Computed values

Ho₃Pt₄ [R3̄, #148] by DFT-r2SCAN -> energy of formation -1.4 eV/atom
FeV3O8 [Cm] by r2SCAN+U and HSE06 -> elastic constant (C11) 249 GPa, elastic constant (C12) 101 GPa, elastic constant (C13) 95.6 GPa, elastic constant (C22) 310 GPa, elastic constant (C23) 97.7 GPa, elastic constant (C33) 259 GPa
LaPd₄As₂ [P4₂/mnm, #136] by DFT-r2SCAN -> elastic constant (C11) 176 GPa, elastic constant (C12) 114 GPa, elastic constant (C13) 113 GPa, elastic constant (C33) 192 GPa, elastic constant (C44) 52.8 GPa, elastic constant (C66) 50.8 GPa
Ba₂ZrGeO₆ [Fm3̄m, #225], holes in the valence band by r2SCAN+SOC -> highest power factor over relaxation time (300 K) 36 ×10¹⁰ W/(m K² s), highest power factor over relaxation time (600 K) 64 ×10¹⁰ W/(m K² s), highest power factor over relaxation time (900 K) 77 ×10¹⁰ W/(m K² s)
CsNiF₃ (101̄1) [R3̄m, #166], outermost layer a half-occupied layer of CsF, subsurface Cs by r2SCAN+U -> outer atoms move out from slab middle (F) -0.27 Å, outer atoms move out from slab middle (Cs) -0.11 Å
ZnMn2O4 [I41/amd] by r2SCAN+U -> energy above hull 0.0 meV/atom, density 5.24 g/cm³; vs experimental value: density = 5.18 g/cm³ (hetaerolite)
Cd₃Zn₂TeSe₄ [Imm2, #44], holes in the valence band by HSE06+SOC -> highest power factor over relaxation time (300 K) 8.2 ×10¹⁰ W/(m K² s), highest power factor over relaxation time (600 K) 15 ×10¹⁰ W/(m K² s), highest power factor over relaxation time (900 K) 21 ×10¹⁰ W/(m K² s)
BaIn₄Ga₃ [P4/mmm, #123] by DFT-r2SCAN -> permittivity at 633 nm (ε1) -3.9, permittivity at 633 nm (ε2) 28
In2UO6 [P321], (10-10) surface by DFT-r2SCAN -> surface ionization energy 7.0 eV
HfZrIn₆ [P4/mmm, #123] by vdW-DF-cx -> computed band gap 0.0 eV
EuSbBS₄ [Pnma, #62] by DFT-r2SCAN -> site moments (Eu) 6.85 μB
ZrO₂, S hopping between interstitial positions, monoclinic, q=+2 by RPA+ on HSE06's orbitals (remark: In earlier runs, with structures that HSE06 relaxed itself, its barrier was 2.32 eV, so r2SCAN's may not suit this or the later methods; this method missed its lab check) -> migration barrier (within the (1 0 0) plane) 2.40 eV
ZnSiAsP [I2₁2₁2₁, #24], bands: r2scan, direction: fastest, kelvin: 300, field: 100, length: 50 by Monte Carlo on r2SCAN's valleys -> maximum drift velocity of electrons 1.11 10⁷ cm/s, field at which electrons reach 90% of their maximum velocity 37 kV/cm, fall of the electrons' velocity between the field of its maximum and twice that field 9 %, drift velocity of electrons at 100 kV/cm 1.08 10⁷ cm/s, mean energy of electrons at 100 kV/cm 0.205 eV, mean velocity of electrons over their first 50 nm at 100 kV/cm 1.30 10⁷ cm/s
MgZn5S4Te2 [Cm] by DFT-HSE06 -> density 4.368 g/cm³, mean distance to the nearest neighbour 2.416 Å, lattice constant a 14.95 Å, lattice constant b 4.048 Å, lattice constant c 9.592 Å, β of the conventional cell 105.7 °
Ag₃TaTe₄ [P4̄3m, #215], holes in the valence band by HSE06+SOC -> highest power factor over relaxation time (300 K) 6.6 ×10¹⁰ W/(m K² s), highest power factor over relaxation time (600 K) 21 ×10¹⁰ W/(m K² s), highest power factor over relaxation time (900 K) 35 ×10¹⁰ W/(m K² s)
Na₂AuSb [Cmcm, #63] by r2SCAN+rVV10 and r2SCAN -> electron Frohlich coupling 0.458, electron polaron binding 8.0 meV, electron polaron mass 0.26 m_e, mean longitudinal polar phonon 17 meV